Within optB88-vdW, a free-standing 2D crystal of NbSe₂ (P6₃/mmc) (4 layers) is found to have a cleavage energy Ecl of 0.4 J m-2.
Within WC, ordered AlP₀.₅Sb₀.₅ (P4̄m2) (+1.5% uniaxial strain along [001], other dimensions held) is found to have a directional harmonic mean hole mass ⟨1/mh*⟩⁻¹ of 0.229 mₑ.